DFT-r2SCAN predicts that ordered In0.4Ga0.4Al0.2N (Imm2) has a volume of the unit cell (20 atoms) of 254.1 Å³.
PET-OMat-S (machine-learned potential) gives ordered Zr0.5Hf0.5N (P-6m2) a volume of the unit cell (4 atoms) of 47.75 Å³.
PET-MAD-S 1.6 (machine-learned potential) predicts that KNa2SbSe3S (Cm) has a volume of the unit cell of 447.3 Å³ and a number of atoms in the cell of 16.
AM05 predicts that Ra2TlTaO6 (Fm-3m) has a volume of the unit cell (40 atoms) of 612.6 Å³.
DFT (LDA) gives YSbTe4 (P-6m2) a volume of the unit cell (Z = 1) of 189.9 Å³ and a volume per atom of 31.65 Å³.
MACE-MPA-0 (machine-learned potential) predicts that Ta4NbTiC3 (P3m1) has a volume of the unit cell of 123.6 Å³, a number of atoms in the cell of 9 and a volume per atom of 13.73 Å³.
PBE+D3(BJ) predicts that YAl2N3 (P-3m1) has a volume of the unit cell (12 atoms) of 149.9 Å³.
DFT-PBEsol gives Rb2HgTe (Fm-3m) a volume of the unit cell (16 atoms) of 606.2 Å³.
DFT-PBEsol predicts that ScCl2 (R3m) has a volume of the unit cell (hexagonal axes) of 208.9 Å³, a number of formula units Z of 3 and a volume per atom of 23.21 Å³.
DFT-PBEsol gives V3IrN (Pm-3m) a volume of the unit cell of 58.16 Å³ and a number of atoms in the cell of 5.
DFT-r2SCAN predicts that In4S3 (Pnnm) has a volume of the unit cell of 731.1 Å³ and a number of atoms in the cell of 28.
DFT-r2SCAN predicts that Sr2BaCd (P4mm) has a volume of the unit cell (Z = 1) of 187.7 Å³ and a volume per atom of 46.93 Å³.
vdW-DF3-opt2 gives La2Rh (R-3m) a volume of the unit cell (hexagonal axes) of 275.2 Å³ and a number of formula units Z of 3.
DFT-PBEsol gives Mg4TiSnO8 (P-1) a volume of the unit cell of 170.3 Å³ and a number of formula units Z of 1.
DFT-r2SCAN gives LuMg3 (R3m) a volume of the unit cell (hexagonal axes) of 876.2 Å³, a number of formula units Z of 9 and a volume per atom of 24.34 Å³.
r²SCAN+rVV10 predicts that SrNb2O6 (Pm-3) has a volume of the unit cell (Z = 4) of 491.4 Å³ and a volume per atom of 13.65 Å³.
optPBE-vdW predicts that NbPtSTe3 (P3m1) has a volume of the unit cell of 161.8 Å³ and a number of atoms in the cell of 6.
DFT-PBEsol predicts that Ga2SbB2As5 (Imm2) has a volume of the unit cell of 388.5 Å³, a number of formula units Z of 2 and a volume per atom of 19.42 Å³.
EAM (force field) predicts that Ta6WMo (Cmmm) has a volume of the unit cell of 277.4 Å³ and a number of formula units Z of 2.
DFT-r2SCAN predicts that KSi2P3 (C2/c) has a volume of the unit cell of 2172 Å³, a number of formula units Z of 16 and a volume per atom of 22.62 Å³.
DFT-PBEsol gives Pb2SnHfO6 (R3m) a volume of the unit cell (hexagonal axes, Z = 3) of 418.6 Å³.
r²SCAN+rVV10 predicts that Ge3Te4 (R-3m) has a volume of the unit cell (hexagonal axes, Z = 3) of 571.2 Å³.
r²SCAN+rVV10 gives Hg7Cd8RuTe8S8 (P1) a volume of the unit cell of 928.0 Å³ and a number of atoms in the cell of 32.
DFT-r2SCAN gives BaO2 (Cmcm) a volume of the unit cell of 247.1 Å³ and a number of atoms in the cell of 12.